First-principles data

| Crystal | Symmetry | Functional | Result |
|---|---|---|---|
| Mg₄VO₅ | I4/m | r2SCAN+U | nearest neighbours (Mg–O) 2.08 Å; nearest neighbours (V–O) 2.12 Å |
| Ba₂Ag₃In₄Ga | P4̄m2 | DFT (r2SCAN) | nearest neighbours (Ag–In) 2.81 Å; nearest neighbours (In–Ga) 2.81 Å; nearest neighbours (Ba–In) 3.65 Å |
| barium monogermanide | I4₁/amd | DFT (r2SCAN) | nearest neighbours (Ge–Ge) 2.79 Å; nearest neighbours (Ba–Ge) 3.37 Å |
| La₆Zn₅Al | Cmmm | DFT (r2SCAN) | nearest neighbours (La–Zn) 3.23 Å; nearest neighbours (La–Al) 3.26 Å |
| URuGa | P6̄2m | DFT (r2SCAN) | nearest neighbours (Ru–Ga) 2.59 Å; nearest neighbours (U–Ru) 2.88 Å |
| K₃Yb(SO₄)₃ | Cc | DFT (r2SCAN) | nearest neighbours (S–O) 1.46 Å; nearest neighbours (Yb–O) 2.16 Å; nearest neighbours (K–O) 2.71 Å |
| ScZrAg | Cmcm | DFT (r2SCAN) | nearest neighbours (Sc–Ag) 2.96 Å; nearest neighbours (Zr–Ag) 3.05 Å |
| NiCu₄Au₃ | I4/mmm | DFT (r2SCAN) | nearest neighbours (Cu–Au) 2.59 Å; nearest neighbours (Ni–Cu) 2.59 Å |
| TiCo₄Zn | F4̄3m | DFT (r2SCAN) | nearest neighbours (Co–Co) 2.34 Å; nearest neighbours (Co–Zn) 2.75 Å; nearest neighbours (Ti–Co) 2.75 Å |
| Pb2Zr3S8 | C2/m | r2SCAN+rVV10 | nearest neighbours (Zr–S) 2.49 Å; nearest neighbours (Pb–S) 2.85 Å |
| Rb2NpS3 | C2/m | r2SCAN+rVV10 | nearest neighbours (Np–S) 2.74 Å; nearest neighbours (Rb–S) 3.13 Å |
| SrCu₆Al | Immm | DFT (r2SCAN) | nearest neighbours (Cu–Cu) 2.40 Å; nearest neighbours (Cu–Al) 2.44 Å; nearest neighbours (Sr–Cu) 3.25 Å |
| MgVP₄O₁₂ | C2/c | r2SCAN+U | nearest neighbours (P–O) 1.47 Å; nearest neighbours (Mg–O) 2.00 Å; nearest neighbours (V–O) 2.09 Å |
| Ti₄InC₂S | P6̄m2 | DFT (r2SCAN) | nearest neighbours (Ti–C) 2.12 Å; nearest neighbours (Ti–S) 2.50 Å; nearest neighbours (Ti–In) 3.02 Å |
| Sc₄IrCu₂Al | R3̄m | DFT (r2SCAN) | nearest neighbours (Sc–Ir) 2.70 Å; nearest neighbours (Sc–Cu) 2.73 Å; nearest neighbours (Sc–Al) 2.88 Å |
| Cs₂PbMnBr₆ | P3̄m1 | r2SCAN+U+rVV10 | nearest neighbours (Mn–Br) 2.72 Å; nearest neighbours (Pb–Br) 2.98 Å; nearest neighbours (Cs–Br) 3.82 Å |
| WO₂(SeO₃) | Cc | DFT (r2SCAN) | nearest neighbours (Se–O) 1.65 Å; nearest neighbours (W–O) 1.70 Å |
| Rh₂FeGa | P4/mmm | DFT (r2SCAN) | nearest neighbours (Rh–Fe) 2.59 Å; nearest neighbours (Rh–Ga) 2.59 Å |
| Li₃NpPu₂Te₆ | C2/m | r2SCAN+rVV10 | nearest neighbours (Li–Te) 3.06 Å; nearest neighbours (Pu–Te) 3.13 Å; nearest neighbours (Np–Te) 3.14 Å |
| Y8RhPt5 | I-4 | DFT (r2SCAN) | nearest neighbours (Y–Rh) 2.77 Å; nearest neighbours (Y–Pt) 2.82 Å |
| AuSiF6 | P-1 | r2SCAN+rVV10 | nearest neighbours (Si–F) 1.64 Å; nearest neighbours (Au–F) 2.13 Å |
| LiCu₂AsSe₄ | I4̄2m | DFT (r2SCAN) | nearest neighbours (As–Se) 2.39 Å; nearest neighbours (Cu–Se) 2.39 Å; nearest neighbours (Li–Se) 2.57 Å |
| Sr₂NCl₃ | C2/m | r2SCAN+rVV10 | nearest neighbours (N–N) 1.23 Å; nearest neighbours (Sr–N) 2.47 Å; nearest neighbours (Sr–Cl) 2.93 Å |
| Sc3Mg3CuGe2 | P-62m | DFT (r2SCAN) | nearest neighbours (Mg–Cu) 2.64 Å; nearest neighbours (Mg–Ge) 2.69 Å; nearest neighbours (Sc–Cu) 2.90 Å |